Simulation summary

At the r²SCAN level, Fe<sub>3</sub>V<sub>2</sub>Ge<sub>2</sub> [R3m, rhombohedral] (remark: without LO-TO splitting) shows a top zone-centre optical mode of 330 cm-1. According to HSE, Mo<sub>3</sub>Ti<sub>3</sub>Ge<sub>2</sub>Si [P-62m, hexagonal] ([0001] axis strained uniaxially by -2%) (remark: without LO-TO splitting) has a top zone-centre optical mode of 456 cm-1. At the r2SCAN+rVV10 level, Ag2Ge3Te4 [C2/m] (remark: has imaginary modes; without LO-TO splitting) shows a top zone-centre optical mode of 170 cm-1. According to r²SCAN, ScCuS<sub>2</sub> [P3m1, trigonal] (remark: without LO-TO splitting) has a top zone-centre optical mode of 371 cm-1. According to r2SCAN+rVV10, In<sub>2</sub>Mg<sub>2</sub>SeS<sub>4</sub> [P-3m1, trigonal] (remark: without LO-TO splitting) has a top zone-centre optical mode of 406 cm-1. According to GGA-PBEsol, W<sub>2</sub>InLuO<sub>8</sub> [P-3m1, trigonal] (remark: without LO-TO splitting) has a top zone-centre optical mode of 986 cm-1. At the SevenNet-0 (machine-learned potential) level, Sn<sub>2</sub>CdPbSe<sub>4</sub> [Pmmm, orthorhombic] (sheared by +1.12% between the [100] and [010] axes) (remark: without LO-TO splitting) shows a top zone-centre optical mode of 141 cm-1. According to r²SCAN, Al<sub>5</sub>N<sub>2</sub>P<sub>2</sub>As [R3m, rhombohedral] ([1-100] axis strained uniaxially by -2%) (remark: without LO-TO splitting) has a top zone-centre optical mode of 725 cm-1. At the PET-OMat-S (machine-learned potential) level, NiCrSe<sub>2</sub> [P-31m, trigonal] (with the lattice vectors of TiCrSe<sub>2</sub>) (remark: doubtful: it relaxed to a cell whose proportions differ from the given one's by over 8%; without LO-TO splitting) shows a top zone-centre optical mode of 186 cm-1. At the HSE level, InCdTlCl<sub>6</sub> [P312, trigonal] (with the lattice vectors of TlHgInCl<sub>6</sub>) (remark: without LO-TO splitting) shows a top zone-centre optical mode of 265 cm-1. According to PET-MAD-S 1.6 (machine-learned potential), Ba<sub>3</sub>STe<sub>2</sub> [I4/mmm, tetragonal] (remark: without LO-TO splitting) has a top zone-centre optical mode of 187 cm-1. According to r²SCAN, La2Si3O9 [C2/m] (remark: without LO-TO splitting) has a top zone-centre optical mode of 1040 cm-1. At the r²SCAN level, Ga<sub>2</sub>AlHf [P4/mmm, tetragonal] (remark: without LO-TO splitting) shows a top zone-centre optical mode of 282 cm-1. According to PET-OMat-S (machine-learned potential), Ni<sub>5</sub>PdIr [Imm2, orthorhombic] (remark: without LO-TO splitting) has a top zone-centre optical mode of 258 cm-1. According to r²SCAN, ZrSc<sub>2</sub>N<sub>3</sub> [I4/mmm, tetragonal] (remark: without LO-TO splitting) has a top zone-centre optical mode of 585 cm-1. According to r2SCANh, MoBi<sub>6</sub>O<sub>12</sub> [R-3, rhombohedral] (remark: without LO-TO splitting) has a top zone-centre optical mode of 798 cm-1.